Calculations on Ce$_{3}$Ir$_{2}$Cu$_{2}$Si$_{4}$ (space group Immm, no. 71) with r²SCAN yield a size of the spin moment per cerium atom with spin-orbit interaction included of 0.77 μB.
With r2SCAN+rVV10, we obtain for NaAgNpSe$_{3}$ (space group Cmcm, no. 63) a size of the spin moment per neptunium atom with spin-orbit interaction included of 2.93 μB.
Calculations on CsPuGeS$_{4}$ (space group P$\bar{1}$, no. 2) with r2SCAN+rVV10 yield a size of the spin moment per plutonium atom with spin-orbit interaction included of 4.59 μB and a total spin moment (SOC included) of 4.85 μB per formula unit.
Calculations on WNi4Rh (space group C2/m) with r²SCAN yield a size of the spin moment per rhodium atom with spin-orbit interaction included of 0.38 μB and a total spin moment (SOC included) of 1.50 μB per formula unit.